Computed values

CeB12H12 in P31c; DFT (r2SCAN); formation energy -0.32 eV/atom
ErNi2Ge2 in I4/mmm; DFT (r2SCAN); formation energy -0.71 eV/atom
Fr4PtS in P4/mmm; DFT (r2SCAN); formation energy -0.58 eV/atom
FeZnGe in Pmmm; DFT (r2SCAN); formation energy 0.07 eV/atom
CaY3Zn8 in R3m; DFT (r2SCAN); formation energy -0.36 eV/atom
Mg3Ir2In2 in R-3m; DFT (r2SCAN); formation energy -0.37 eV/atom
Ti5FeIr4 in P4/mmm; DFT (r2SCAN); formation energy -0.80 eV/atom
ScSI in Pmmn; BLYP (remark: it relaxed far from the starting structure); formation energy -1.74 eV/atom
arsenopyrite-type RhP2 in P21/c; DFT (r2SCAN); formation energy -0.74 eV/atom
LaZnAsSe in R-3m; r²SCAN+rVV10; formation energy -1.27 eV/atom
KAg5Te2Se in P42/mnm; r²SCAN+rVV10; formation energy -0.34 eV/atom
Ni8RuRh2 in C2/m; DFT (r2SCAN); formation energy 0.04 eV/atom
ErNb4Se8 in P-6m2; r²SCAN+rVV10; formation energy -1.26 eV/atom
InBr3 in C2/m; HSE06+D3; formation energy -0.95 eV/atom; vs measured: formation enthalpy = -428.9 kJ/mol (298.15 K)
ScLa in P4/nmm; DFT-PBEsol; formation energy 0.07 eV/atom
LaTaSbO in P4/nmm; DFT (LDA); formation energy -1.85 eV/atom
Na5Zr2F13 in C2/m; DFT (r2SCAN); formation energy -3.59 eV/atom
CsCoInF6 in Imma; r²SCAN+U; formation energy -2.76 eV/atom
Y3GeTaCl5 in P21/m; r²SCAN+rVV10; formation energy -1.99 eV/atom
Cs2PbClI5 in I4mm; r²SCAN+rVV10; formation energy -1.32 eV/atom
PtSe2 in P-3m1; revPBE (remark: it relaxed far from the starting structure); formation energy -0.38 eV/atom
Mn3Fe26 in R3m; DFT (r2SCAN); formation energy 0.14 eV/atom
Zr3SiAs in Cmcm; hybrid DFT (HSE06); formation energy -0.90 eV/atom
TaCuAl in Cmcm, spin-unpolarized; DFT (r2SCAN); formation energy -0.33 eV/atom
Sc2Te3 in Fmm2; RPA@r²SCAN; formation energy -1.36 eV/atom
FeW3 in Fm-3m; DFT-PBEsol; formation energy 0.16 eV/atom
YAcO2Se in P4mm; DFT (r2SCAN); formation energy -3.38 eV/atom
Sr2NiPtO6 in Cm; r²SCAN+U; formation energy -1.80 eV/atom
Pt4GaSb in P4/mmm; DFT (r2SCAN); formation energy -0.44 eV/atom
Th2Se3 in Pnma; r²SCAN+rVV10; formation energy -1.98 eV/atom; vs measured: formation enthalpy = -1.94 eV/atom (298 K, static bomb calorimetry)
ordered BiSeI0.5Cl0.5 in P3m1, superlattice, 1/1 stacking; rev-vdW-DF2; formation energy -0.65 eV/atom
Y6MgRu2 in Immm; DFT (r2SCAN); formation energy -0.25 eV/atom